Calculated properties

RaNb₇O₉ [No. 123] by r²SCAN → volume of the unit cell 222.0 Å³, number of atoms in the cell 17
Ga₂Al₃BSb₆ [No. 156] by PET-OMAD-S (machine-learned potential) → volume of the conventional unit cell (12 atoms) 323.6 Å³
Cs6I3Br2F [C2/m] by r2SCAN+rVV10 → cell volume V 1118 Å³, number of formula units Z 2
ordered CdTe₀.₅Se₀.₅ [No. 115] by PW91 → cell volume (4 atoms) 131.6 Å³
K₂LiScP₂ [No. 115] by HSEsol → cell volume 143.9 Å³, number of atoms in the cell 6
MgGePb₂N₄ [No. 82] by LDA → cell volume (Z = 2) 237.5 Å³, volume per atom 14.84 Å³
PuPdSi3 [I4mm] by r²SCAN → unit cell volume (Z = 2) 174.0 Å³
Sb₂O₅ [No. 15] by r2SCANh → cell volume 318.9 Å³, number of formula units Z 4